Simulation summary

half-Heusler HfRhAs / PET-OMAD-S+D3(BJ) (machine-learned potential) / cell volume (Z = 4) 211.7 Å³
ordered PbZr0.5Ti0.5O3 (Pmm2) / GGA-PBE / unit-cell volume 143.0 Å³ / number of atoms in the cell 10
Ti2RhPtIn2 (P-6m2) / HSE / unit cell volume 100.9 Å³ / number of formula units Z 1
alpha-gallium nitride / BEEF-vdW / volume of the conventional unit cell (4 atoms) 47.52 Å³ / volume per atom 11.88 Å³
TiNbWAu (P4/nmm) / r²SCAN / unit cell volume (8 atoms) 135.0 Å³ / volume per atom 16.87 Å³
ErCoGe (P-62m) / r²SCAN / cell volume V (Z = 3) 158.6 Å³
LaZn (Pm-3m) / CHGNet 0.3.0 (machine-learned potential) / cell volume V (Z = 1) 53.04 Å³
RhPdP (P4/nmm) / r²SCAN / cell volume V 86.28 Å³ / number of formula units Z 2
NbTi3Si3Ge (Pm) / GGA-PBEsol / unit cell volume (8 atoms) 118.8 Å³
PbCrF4 (C2/m) / SevenNet-0 (machine-learned potential) / cell volume (Z = 2) 198.4 Å³ / volume per atom 16.53 Å³
LiZn3 (P63/mmc) / GGA-PBEsol / unit cell volume 108.3 Å³ / number of formula units Z 2
GaF3 (R-3c) / PET-OMAD-S (machine-learned potential) / volume of the unit cell (hexagonal axes, Z = 6) 284.2 Å³ / volume per atom 11.84 Å³
AgInTeSe (R3m) / r²SCAN+rVV10 / unit cell volume (hexagonal axes) 369.0 Å³ / number of formula units Z 3 / volume per atom 30.75 Å³
NiFe (P-6m2) / SevenNet-l3i5 (machine-learned potential) / cell volume 22.45 Å³ / number of atoms in the cell 2 / volume per atom 11.22 Å³
periclase (magnesium oxide) / r²SCAN / unit-cell volume (Z = 4) 73.83 Å³ / volume per atom 9.229 Å³
Ba3Zr2O7 (I4/mmm) / GGA-PBEsol / unit-cell volume 378.1 Å³ / number of atoms in the cell 24 / volume per atom 15.76 Å³
BaCaTi2O6 (Pmm2) / SevenNet-0 (machine-learned potential) / volume of the conventional unit cell 127.7 Å³ / number of atoms in the cell 10
TaVP2O10 (Cm) / PET-OMat-S (machine-learned potential) / volume of the unit cell (Z = 2) 364.3 Å³
MgHg2S3 (Cmc21) / PET-OMAD-S (machine-learned potential) / unit cell volume (Z = 4) 582.6 Å³ / volume per atom 24.28 Å³
NaCuI6 (P-1) / PBEsol+U (remark: doubtful: it relaxed to a cell whose proportions differ from the given one's by over 8%) / cell volume 309.9 Å³ / number of atoms in the cell 8 / volume per atom 38.74 Å³
Mg2CrSO8 (Amm2) / GGA-PBEsol / unit-cell volume (24 atoms) 277.9 Å³
CaLa2Zn (P4/mmm) / GGA-PBEsol / cell volume V 125.6 Å³ / number of formula units Z 1
La2Ir3Sn5 (Cmc21) / r²SCAN / unit cell volume (Z = 4) 892.4 Å³
ordered Mg3In0.5Al0.5 (Amm2) / GGA-PBEsol / cell volume V (16 atoms) 344.5 Å³